{"formula": "AgTaS2", "sg": "P6_3mc, hexagonal", "xc": "MACE-MPA-0 (machine-learned potential)", "unit cell volume [Å³]": 153.6, "number of atoms in the cell": 8, "volume per atom [Å³]": 19.20}
{"formula": "Sc5SiSe2S2", "sg": "C2/m", "xc": "DFT-PBEsol", "unit cell volume (Z = 2) [Å³]": 373.0}
{"formula": "TiZn2ON2", "sg": "Cmc2_1, orthorhombic", "xc": "HSE06+D3", "unit cell volume (Z = 4) [Å³]": 284.2}
{"formula": "SnMgSb2", "sg": "R3m, rhombohedral", "xc": "PET-MAD-S 1.6 (machine-learned potential)", "unit cell volume (hexagonal axes) [Å³]": 418.0, "number of formula units Z": 3}
{"formula": "CGe2Si5", "sg": "R3m, rhombohedral", "xc": "DFT (r2SCAN)", "unit cell volume (hexagonal axes, 24 atoms) [Å³]": 438.1}
{"formula": "LiZnCrF6", "sg": "P312", "xc": "r²SCAN+U", "unit cell volume [Å³]": 99.81, "number of formula units Z": 1}
{"formula": "Fe2SiO4 olivine", "xc": "DFT (r2SCAN)", "unit cell volume (Z = 4) [Å³]": 303.8}
{"formula": "NiIrMo6", "sg": "Pm-3, cubic", "xc": "vdW-DF-cx", "unit cell volume [Å³]": 118.3, "number of formula units Z": 1}
{"formula": "MgSb2O6", "sg": "C2/m, monoclinic", "xc": "DFT-PBEsol", "unit cell volume (Z = 2) [Å³]": 224.0, "volume per atom [Å³]": 12.45}
{"formula": "bcc Sb", "xc": "DFT-PBE", "unit cell volume (2 atoms) [Å³]": 54.06, "volume per atom [Å³]": 27.03}
{"formula": "Cu2LiNaF8", "sg": "I422, tetragonal", "xc": "DFT (r2SCAN)", "unit cell volume [Å³]": 269.5, "number of formula units Z": 2, "volume per atom [Å³]": 11.23}
{"formula": "MoWSi4", "sg": "P4/mmm, tetragonal", "xc": "DFT (r2SCAN)", "unit cell volume [Å³]": 80.34, "number of formula units Z": 1, "volume per atom [Å³]": 13.39}
{"formula": "Cu3Ni", "sg": "P4/mmm, tetragonal", "xc": "DFT (r2SCAN)", "unit cell volume (4 atoms) [Å³]": 44.54}
{"formula": "BeHg2Te3", "sg": "Cmc2_1, orthorhombic", "xc": "hybrid DFT (HSE06)", "unit cell volume (Z = 4) [Å³]": 723.8}
{"formula": "ZnPt3", "sg": "P4/mmm, tetragonal", "xc": "SevenNet-l3i5 (machine-learned potential)", "unit cell volume (Z = 1) [Å³]": 60.42}
{"formula": "Mo15Ta", "sg": "Pm-3m, cubic", "xc": "r²SCAN+SOC", "unit cell volume (16 atoms) [Å³]": 252.1, "volume per atom [Å³]": 15.75}